Computed values

trigonal PbSi3C2Ge2 [P3m1] / GGA-PBE / unit cell volume (Z = 1) 133.1 Å³
trigonal SnPb6AlZr10 [P-31m] / GGA-PBEsol / volume of the conventional unit cell (Z = 1) 393.8 Å³
tetragonal MnLaSiN [P4/nmm] / r2SCAN meta-GGA (remark: doubtful) / unit-cell volume (8 atoms) 127.6 Å³ / volume per atom 15.95 Å³
triclinic SnIn7Au2 [P1] / GGA-PBEsol / unit-cell volume (10 atoms) 243.2 Å³ / volume per atom 24.32 Å³
rhombohedral SnSrO3 [R-3c] / MACE-MPA-0 (machine-learned potential) / volume of the conventional unit cell (hexagonal axes, Z = 6) 412.3 Å³
M-TaYO4 / GGA-PBEsol / unit cell volume (24 atoms) 290.2 Å³
Cd3HgSe4 [P-43m] / RPBE+D3 / unit cell volume 235.8 Å³ / number of atoms in the cell 8
h-BN-type MgO / MACE-MPA-0 (machine-learned potential) / unit-cell volume 44.95 Å³ / number of atoms in the cell 4 / volume per atom 11.24 Å³
trigonal CaB2F8 [P-3m1] / r2SCAN+rVV10 / volume of the unit cell (Z = 1) 127.1 Å³
rhombohedral SnSi4C5 [R3m] / PET-OMAD-S (machine-learned potential) / unit cell volume (hexagonal axes) 342.1 Å³ / number of formula units Z 3
cubic In4SbAs3 [P-43m] / r2SCAN+rVV10 / conventional cell volume 237.8 Å³ / number of formula units Z 1
tetragonal Al2Co2AuFeTi2 [P-4m2] / r2SCAN meta-GGA (remark: not the ground state; doubtful: the cell isn't fully relaxed) / unit cell volume 106.7 Å³ / number of formula units Z 1